First-principles data

When GaInNi in F-43m is calculated with r2SCAN, the plasma frequency is 8.03 eV, the RMS Fermi velocity is 10.1 ×10⁵ m/s and the ρλ is 7.80 ×10⁻¹⁶ Ω m².
We ran r2SCAN+rVV10 on BiPt4Ba2Sb3 in P-4m2 and found that its plasma frequency is 3.84 eV, its RMS Fermi velocity is 5.42 ×10⁵ m/s, its ρλ is 20.4 ×10⁻¹⁶ Ω m², its ωp,min is 2.39 eV, its ħω_p (max) is 4.39 eV and its ρλ product along the best axis is 15.3 ×10⁻¹⁶ Ω m².
We ran r2SCAN on Ni2NbB2 in I4/mmm and found that its plasma frequency is 4.99 eV, its RMS Fermi velocity is 4.75 ×10⁵ m/s, its ρλ is 10.3 ×10⁻¹⁶ Ω m², its ωp,min is 4.14 eV, its ħω_p (max) is 6.34 eV and its ρλ product along the best axis is 6.72 ×10⁻¹⁶ Ω m².
When Sr2InSn2 in C2/m is calculated with r2SCAN, the plasma frequency is 1.38 eV, the RMS Fermi velocity is 3.03 ×10⁵ m/s, the ρλ is 86.1 ×10⁻¹⁶ Ω m², the ωp,min is 1.25 eV, the ħω_p (max) is 1.45 eV and the ρλ product along the best axis is 79.9 ×10⁻¹⁶ Ω m².
We ran r2SCAN on GaLaCaGe in Amm2 and found that its plasma frequency is 2.32 eV, its RMS Fermi velocity is 3.83 ×10⁵ m/s, its ρλ is 36.5 ×10⁻¹⁶ Ω m², its ωp,min is 2.09 eV, its ħω_p (max) is 2.43 eV and its ρλ product along the best axis is 31.0 ×10⁻¹⁶ Ω m².
We ran r2SCAN on HfScY2N4 in P2/m and found that its plasma frequency is 5.06 eV, its RMS Fermi velocity is 9.34 ×10⁵ m/s, its ρλ is 18.1 ×10⁻¹⁶ Ω m², its ωp,min is 4.89 eV, its ħω_p (max) is 5.20 eV and its ρλ product along the best axis is 17.4 ×10⁻¹⁶ Ω m².
When Sc4IrTe in Pnma is calculated with r2SCAN, the plasma frequency is 1.68 eV, the RMS Fermi velocity is 1.77 ×10⁵ m/s, the ρλ is 34.5 ×10⁻¹⁶ Ω m², the ωp,min is 1.06 eV, the ħω_p (max) is 2.44 eV and the ρλ product along the best axis is 17.6 ×10⁻¹⁶ Ω m².
We ran r2SCAN on AuNiV4C2 in P-6m2 and found that its plasma frequency is 3.42 eV, its RMS Fermi velocity is 2.87 ×10⁵ m/s, its ρλ is 13.4 ×10⁻¹⁶ Ω m², its ωp,min is 3.27 eV, its ħω_p (max) is 3.49 eV and its ρλ product along the best axis is 11.9 ×10⁻¹⁶ Ω m².